Simulation summary

- Hf4 In1 Zr1 (C2/m, #12): r2SCAN unit cell volume (Z = 2) 266.3 Å³
- cadmium monoantimonide (Pbca, #61): r2SCAN+rVV10 volume of the unit cell (Z = 8) 461.3 Å³